Within r2SCAN, NiRhIr2 in I-4m2 is found to have a sizes of spin moments (with spin-orbit coupling, Ni) of 0.66 μB, a sizes of spin moments (with spin-orbit coupling, Rh) of 0.18 μB, a sizes of spin moments (with spin-orbit coupling, Ir) of 0.16 μB and a net spin moment (with spin-orbit coupling) of 1.11 μB per formula unit.
KPuO$_{6}$As in P$\bar{1}$ was studied in r2SCAN, where its sizes of spin moments (with spin-orbit coupling, Pu) equals 1.50 μB and its net spin moment (with spin-orbit coupling) equals 1.85 μB per formula unit.
Within r2SCAN, PuCe$_{3}$Na$_{4}$S$_{8}$ in R$\bar{3}$m is found to have a sizes of spin moments (with spin-orbit coupling, Ce) of 0.98 μB and a sizes of spin moments (with spin-orbit coupling, Pu) of 4.57 μB.
Within r²SCAN+rVV10, NpTe$_{2}$I$_{2}$ in C2/m is found to have a sizes of spin moments (with spin-orbit coupling, Np) of 3.33 μB.
Within r²SCAN+rVV10, HgCuTl$_{2}$I$_{6}$ in C2/m is found to have a sizes of spin moments (with spin-orbit coupling, Cu) of 0.31 μB.
Cu2US4 in Imma was studied in r2SCAN, where its sizes of spin moments (with spin-orbit coupling, U) equals 1.09 μB.
Pd$_{8}$Mn$_{2}$Ta in C2/m was studied in r2SCAN, where its sizes of spin moments (with spin-orbit coupling, Mn) equals 4.13 μB.
Within r²SCAN+U, NpAlF$_{6}$ in Fm$\bar{3}$m is found to have a sizes of spin moments (with spin-orbit coupling, Np) of 3.34 μB and a net spin moment (with spin-orbit coupling) of 3.88 μB per formula unit.
Within r²SCAN+rVV10, Cr2ZrTe4 in C2/m is found to have a sizes of spin moments (with spin-orbit coupling, Cr) of 3.53 μB, a sizes of spin moments (with spin-orbit coupling, Zr) of 0.45 μB, a sizes of spin moments (with spin-orbit coupling, Te) of 0.13 μB and a net spin moment (with spin-orbit coupling) of 7.79 μB per formula unit.
HfMn4Sn in F-43m was studied in r2SCAN, where its sizes of spin moments (with spin-orbit coupling, Mn) equals 3.13 μB.
SnULi$_{2}$Se$_{4}$ in P2/m was studied in r2SCAN, where its sizes of spin moments (with spin-orbit coupling, U) equals 1.90 μB and its net spin moment (with spin-orbit coupling) equals 1.91 μB per formula unit.
Ni2V3W(PO4)6 in P1 was studied in r²SCAN+U, where its sizes of spin moments (with spin-orbit coupling, Ni) equals 1.76 μB, its sizes of spin moments (with spin-orbit coupling, V) equals 1.51 μB, its sizes of spin moments (with spin-orbit coupling, W) equals 0.43 μB and its net spin moment (with spin-orbit coupling) equals 1.04 μB per formula unit.
Within r²SCAN+rVV10, SnBiNa$_{2}$Br$_{8}$ in P2/m is found to have a sizes of spin moments (with spin-orbit coupling, Sn) of 0.20 μB.
NpSr$_{2}$Tl$_{2}$O$_{6}$ in C2/m was studied in r2SCAN, where its sizes of spin moments (with spin-orbit coupling, Np) equals 0.93 μB and its net spin moment (with spin-orbit coupling) equals 0.94 μB per formula unit.
Within r²SCAN+U, monoclinic Cl$_5$KPu in C2/c is found to have a sizes of spin moments (with spin-orbit coupling, Pu) of 3.65 μB and a net spin moment (with spin-orbit coupling) of 3.85 μB per formula unit.
Within r2SCAN, GaIrNi$_{2}$ in P4/mmm is found to have a sizes of spin moments (with spin-orbit coupling, Ni) of 0.47 μB, a sizes of spin moments (with spin-orbit coupling, Ir) of 0.16 μB and a net spin moment (with spin-orbit coupling) of 1.01 μB per formula unit.